Computed values

1. BeGeNa₂SSe₃ [P1, no. 1], +1.5% biaxial strain parallel to (001), zero out-of-plane strain: r2SCAN mean nearest-neighbour distance 2.365 Å, shortest Na nearest-neighbour distance 2.813 Å, maximum first-shell Na–neighbour separation r_max 3.024 Å
2. Sr2Mg2Sb3 [C2/m]: r2SCAN and r2SCAN+rVV10 static relative permittivity 16
3. La₃MgN [P4/mmm, no. 123]: r2SCAN density of electronic states g(E) within roughly 0.2 eV on either side of the Fermi level 0.893 states/eV per atom, direction-averaged Drude plasma frequency 3.940 eV, Drude ħω_p (ab-plane component) 4.064 eV, ω_p ∥ c 3.679 eV, ρ × λ (directional average) 14.17 10⁻¹⁶ Ω m², resistivity–mean free path product in the basal plane 12.67 10⁻¹⁶ Ω m²
4. Cu6TaNbTe8 [P-4m2]: r2SCAN+rVV10 and r2SCAN (remark: signs depend on the cell's orientation) piezoelectric constant e15 -0.10 C m⁻², piezoelectric constant e31 -0.10 C m⁻²
5. AlBr₆Mn [C2/m, no. 12]: r2SCAN+U+rVV10 magnitude of C_Q(Al) 6.07 MHz, highest NQR transition frequency for Al 1.81 MHz
6. chalcopyrite CuInSe2 [I-42d]: r2SCAN heat capacity per unit mass at 300 K 0.287 J/(g K)
7. W2MoS2Se2Te2 [P3m1], -3% biaxial strain in the (0001) plane: r2SCAN+D3(BJ) strain perpendicular to the (0001) plane 1.077 %
8. CdCl₄K₂ [Pbam, no. 55]: r2SCAN+rVV10 electron effective mass m_n* (density of states) 0.48 m_e, CB effective density of states at 300 K 8.4e+18 cm⁻³, E_CB2 − E_CB1 0.73 eV, effective hole mass 3.2 m_e, valence band DOS mass 3.6 m_e, valence-band effective DOS at 300 K 1.7e+20 cm⁻³